Calculated properties

zinc-blende indium(III) phosphide was studied in GGA-PBE, where its cell volume (Z = 4) equals 211.5 Å³. La3CuSiS7 in P6_3 was studied in r²SCAN, where its cell volume equals 543.7 Å³ and its number of atoms in the cell equals 24.